We ran r2SCAN with spin–orbit coupling on free holes in YMgScS4 [No. 74] and found that its Seebeck coefficient at 300 K (doping 1e+18 per cm³) is 571 μV/K, its Seebeck coefficient at 300 K (doping 1e+19 per cm³) is 376 μV/K, its Seebeck coefficient at 300 K (doping 1e+20 per cm³) is 198 μV/K and its Seebeck coefficient at 300 K (doping 1e+21 per cm³) is 80 μV/K.

We ran HSE on the (110) surface of Cu2HgSiTe3Se [Cm] (ending in half a plane of Hg over Te, Cu and Te, from the bulk band edges) and found that its surface electron affinity is 4.32 eV.

When V6Mo5Pt [Immm] is calculated with r²SCAN (remark: metallic, and in good metals electrons carry most of the heat), the bulk over shear modulus is 2.40, the longitudinal sound speed is 6.29 km/s, the transverse sound speed is 3.26 km/s, the mean sound speed is 3.65 km/s, the Debye temperature is 448 K and the minimum lattice thermal conductivity is 1.2 W/(m K).

When amorphous Ta93Si7 oxide is calculated with r2SCAN+rVV10 (remark: a learned potential made the glass), the density is 7.032 g/cm³, the Young's modulus is 85.350 GPa, the mean coordination of the cations is 5.381, the mean bond length is 1.928 Å and the formation energy is -3.011 eV/atom.